First-principles data

Task: estimate the r²SCAN result for the palladium copper antimonide Pd3CuSb (P21/m).
Answer: states at the Fermi level per eV per atom of its element (Pd 4d) 0.21, states at the Fermi level per eV per atom of its element (Cu 3d) 0.11, states at the Fermi level per eV per atom of its element (Sb 5s) 0.071 and states at the Fermi level per eV per atom of its element (Sb 5p) 0.36

Q: What does r²SCAN give for the scandium hafnium silicide ScHf5Si4 (P4/m)?
A: The states at the Fermi level per eV per atom of its element (Sc 3d) is 1.17, the states at the Fermi level per eV per atom of its element (Hf 5d) is 0.79 and the states at the Fermi level per eV per atom of its element (Si 3p) is 0.098.

Q: What does r²SCAN give for the La-Rh-Pt-Sn compound La3Rh2PtSn3 (P-62m)?
A: The states at the Fermi level per eV per atom of its element (La 5d) is 0.53, the states at the Fermi level per eV per atom of its element (La 4f) is 0.076, the states at the Fermi level per eV per atom of its element (Rh 4d) is 0.46, the states at the Fermi level per eV per atom of its element (Pt 5d) is 0.15, the states at the Fermi level per eV per atom of its element (Sn 5s) is 0.019 and the states at the Fermi level per eV per atom of its element (Sn 5p) is 0.41.

Q: What does r²SCAN give for the Ti-Pd compound Ti2Pd5 (C2/c)?
A: The states at the Fermi level per eV per atom of its element (Ti 3d) is 1.36 and the states at the Fermi level per eV per atom of its element (Pd 4d) is 0.24.

Q: What does r²SCAN give for the Sc-Hf-Co-Al compound ScHfCo2Al4 (Amm2)?
A: The states at the Fermi level per eV per atom of its element (Sc 3d) is 0.71, the states at the Fermi level per eV per atom of its element (Hf 5d) is 0.73, the states at the Fermi level per eV per atom of its element (Co 3d) is 0.85 and the states at the Fermi level per eV per atom of its element (Al 3p) is 0.31.

Q: What does r²SCAN give for the strontium cobalt phosphide SrCo5P3 (Cmcm)?
A: The states at the Fermi level per eV per atom of its element (Sr 4d) is 0.13, the states at the Fermi level per eV per atom of its element (Co 3d) is 0.51 and the states at the Fermi level per eV per atom of its element (P 3p) is 0.11.

Task: estimate the r²SCAN result for the yttrium magnesium sulfide YMg2S3 (P-3m1).
Answer: states at the Fermi level per eV per atom of its element (Y 4d) 0.96 and states at the Fermi level per eV per atom of its element (S 3p) 0.043

Q: What does r2SCAN+rVV10 give for the europium magnesium bismuth antimonide EuMg5Bi2Sb2 (P-3m1)?
A: The states at the Fermi level per eV per atom of its element (Eu 5d) is 0.017, the states at the Fermi level per eV per atom of its element (Eu 4f) is 0.47, the states at the Fermi level per eV per atom of its element (Bi 6s) is 0.00, the states at the Fermi level per eV per atom of its element (Bi 6p) is 0.005, the states at the Fermi level per eV per atom of its element (Sb 5s) is 0.00 and the states at the Fermi level per eV per atom of its element (Sb 5p) is 0.019.

Task: estimate the r²SCAN result for BaAgGe (Imm2).
Answer: states at the Fermi level per eV per atom of its element (Ba 5d) 0.20, states at the Fermi level per eV per atom of its element (Ag 4d) 0.020, states at the Fermi level per eV per atom of its element (Ge 4s) 0.035 and states at the Fermi level per eV per atom of its element (Ge 4p) 0.16

Task: estimate the r²SCAN result for MgSi (P21/m).
Answer: states at the Fermi level per eV per atom of its element (Si 3p) 0.23

Q: What does r²SCAN give for the Sc-Ta-Rh compound Sc3TaRh4 (P4/mmm)?
A: The states at the Fermi level per eV per atom of its element (Sc 3d) is 0.29, the states at the Fermi level per eV per atom of its element (Ta 5d) is 1.25 and the states at the Fermi level per eV per atom of its element (Rh 4d) is 0.45.

Task: estimate the r²SCAN result for the Ba-Mg-Zn-Al compound Ba2MgZn4Al3 (P-4m2).
Answer: states at the Fermi level per eV per atom of its element (Ba 5d) 0.75, states at the Fermi level per eV per atom of its element (Zn 3d) 0.011 and states at the Fermi level per eV per atom of its element (Al 3p) 0.60

Q: What does r²SCAN give for the Ti-W-Mn compound TiWMn2 (P4/mmm)?
A: The states at the Fermi level per eV per atom of its element (Ti 3d) is 0.12, the states at the Fermi level per eV per atom of its element (W 5d) is 0.15 and the states at the Fermi level per eV per atom of its element (Mn 3d) is 0.21.

Task: estimate the r²SCAN result for CaB6 (calcium hexaboride) (Pm-3m).
Answer: states at the Fermi level per eV per atom of its element (Ca 3d) 0.025 and states at the Fermi level per eV per atom of its element (B 2p) 0.013

Q: What does r²SCAN give for the scandium zirconium antimonide ScZr2Sb (Cmcm)?
A: The states at the Fermi level per eV per atom of its element (Sc 3d) is 1.51, the states at the Fermi level per eV per atom of its element (Zr 4d) is 0.80, the states at the Fermi level per eV per atom of its element (Sb 5s) is 0.012 and the states at the Fermi level per eV per atom of its element (Sb 5p) is 0.10.

Task: estimate the r²SCAN result for Ca3Ir4Si4 (Immm).
Answer: states at the Fermi level per eV per atom of its element (Ca 3d) 0.22, states at the Fermi level per eV per atom of its element (Ir 5d) 0.33 and states at the Fermi level per eV per atom of its element (Si 3p) 0.35

Task: estimate the r²SCAN result for the potassium nickel uranium sulfide KNiUS3 (Cmcm).
Answer: states at the Fermi level per eV per atom of its element (Ni 3d) 0.42, states at the Fermi level per eV per atom of its element (U 6d) 0.076, states at the Fermi level per eV per atom of its element (U 5f) 0.87 and states at the Fermi level per eV per atom of its element (S 3p) 0.059

Q: What does r²SCAN give for the cobalt gold sulfide Co5AuS8 (F-43m)?
A: The states at the Fermi level per eV per atom of its element (Au 5d) is 0.24, the states at the Fermi level per eV per atom of its element (Co 3d) is 0.32 and the states at the Fermi level per eV per atom of its element (S 3p) is 0.26.

Q: What does r²SCAN give for the Ti-Rh-Ir-Ga compound Ti3RhIr2Ga3 (P-62m)?
A: The states at the Fermi level per eV per atom of its element (Ti 3d) is 0.25, the states at the Fermi level per eV per atom of its element (Rh 4d) is 0.099, the states at the Fermi level per eV per atom of its element (Ir 5d) is 0.053, the states at the Fermi level per eV per atom of its element (Ga 4s) is 0.006 and the states at the Fermi level per eV per atom of its element (Ga 4p) is 0.10.

Q: What does r²SCAN give for the Zr-Cu compound Zr8Cu (I4/mmm)?
A: The states at the Fermi level per eV per atom of its element (Zr 4d) is 1.16 and the states at the Fermi level per eV per atom of its element (Cu 3d) is 0.14.

Task: estimate the r²SCAN result for FrLiAm2O4 (Cmcm).
Answer: states at the Fermi level per eV per atom of its element (Am 6d) 0.043, states at the Fermi level per eV per atom of its element (Am 5f) 0.74 and states at the Fermi level per eV per atom of its element (O 2p) 0.050

Q: What does r²SCAN give for the platinum gallium oxide PtGaO4 (I41md)?
A: The states at the Fermi level per eV per atom of its element (Pt 5d) is 0.23, the states at the Fermi level per eV per atom of its element (Ga 4s) is 0.00, the states at the Fermi level per eV per atom of its element (Ga 4p) is 0.003 and the states at the Fermi level per eV per atom of its element (O 2p) is 0.15.

Task: estimate the r²SCAN result for La2Ag3Zn2 (Cmcm).
Answer: states at the Fermi level per eV per atom of its element (La 5d) 1.40, states at the Fermi level per eV per atom of its element (La 4f) 0.14, states at the Fermi level per eV per atom of its element (Ag 4d) 0.049 and states at the Fermi level per eV per atom of its element (Zn 3d) 0.008

Q: What does r²SCAN give for the Ti-Ni-Pd compound Ti2Ni3Pd3 (Pmmm)?
A: The states at the Fermi level per eV per atom of its element (Ti 3d) is 0.57, the states at the Fermi level per eV per atom of its element (Ni 3d) is 0.11 and the states at the Fermi level per eV per atom of its element (Pd 4d) is 0.045.

Task: estimate the r²SCAN result for Ag2Bi (Fd-3m).
Answer: states at the Fermi level per eV per atom of its element (Ag 4d) 0.031, states at the Fermi level per eV per atom of its element (Bi 6s) 0.024 and states at the Fermi level per eV per atom of its element (Bi 6p) 0.53

Q: What does r²SCAN give for the barium palladium zinc germanide Ba2PdZn4Ge3 (P-4m2)?
A: The states at the Fermi level per eV per atom of its element (Ba 5d) is 0.29, the states at the Fermi level per eV per atom of its element (Pd 4d) is 0.17, the states at the Fermi level per eV per atom of its element (Zn 3d) is 0.012, the states at the Fermi level per eV per atom of its element (Ge 4s) is 0.017 and the states at the Fermi level per eV per atom of its element (Ge 4p) is 0.41.

Q: What does r²SCAN give for the strontium rhodium silicide SrRhSi2 (Cmcm)?
A: The states at the Fermi level per eV per atom of its element (Sr 4d) is 0.26, the states at the Fermi level per eV per atom of its element (Rh 4d) is 0.34 and the states at the Fermi level per eV per atom of its element (Si 3p) is 0.28.

Q: What does r²SCAN give for CaPd4CuGa2 (R-3m)?
A: The states at the Fermi level per eV per atom of its element (Ca 3d) is 0.32, the states at the Fermi level per eV per atom of its element (Pd 4d) is 0.25, the states at the Fermi level per eV per atom of its element (Cu 3d) is 0.15, the states at the Fermi level per eV per atom of its element (Ga 4s) is 0.072 and the states at the Fermi level per eV per atom of its element (Ga 4p) is 0.61.

Q: What does r2SCAN+rVV10 give for the tin bismuth antimonide SnBi3Sb4 (Amm2)?
A: The states at the Fermi level per eV per atom of its element (Sn 5s) is 0.22, the states at the Fermi level per eV per atom of its element (Sn 5p) is 0.32, the states at the Fermi level per eV per atom of its element (Bi 6s) is 0.037, the states at the Fermi level per eV per atom of its element (Bi 6p) is 0.28, the states at the Fermi level per eV per atom of its element (Sb 5s) is 0.040 and the states at the Fermi level per eV per atom of its element (Sb 5p) is 0.40.

Q: What does r²SCAN give for Ca2Ni3AlP4 (P-4m2)?
A: The states at the Fermi level per eV per atom of its element (Ca 3d) is 0.10, the states at the Fermi level per eV per atom of its element (Ni 3d) is 0.47, the states at the Fermi level per eV per atom of its element (Al 3p) is 0.035 and the states at the Fermi level per eV per atom of its element (P 3p) is 0.25.

Task: estimate the r²SCAN result for SnRhNiLaAs (P4/nmm).
Answer: states at the Fermi level per eV per atom of its element (As 4s) 0.080 and states at the Fermi level per eV per atom of its element (As 4p) 0.45

Q: What does r²SCAN give for the Pt-Cu-Ga compound PtCu2Ga2 (C2/m)?
A: The states at the Fermi level per eV per atom of its element (Pt 5d) is 0.19, the states at the Fermi level per eV per atom of its element (Cu 3d) is 0.093, the states at the Fermi level per eV per atom of its element (Ga 4s) is 0.054 and the states at the Fermi level per eV per atom of its element (Ga 4p) is 0.32.